Calculated properties

- Be-doped GaP (1×10¹⁵ cm⁻³) under +0.45% strain: VASP (r2SCAN) (remark: the next with an even envelope) splitting to the next level 26.0 meV
- GaAs:Hg ([Hg] = 1×10¹³ cm⁻³, ε = +0.3%): VASP (r2SCAN) (remark: the next with an even envelope) splitting to the next level 12.5 meV
- GaAs:Ge ([Ge] = 2×10¹³ cm⁻³, ε = +0.52%): VASP (PBEsol) (remark: the next with an even envelope) splitting to the next level 16.5 meV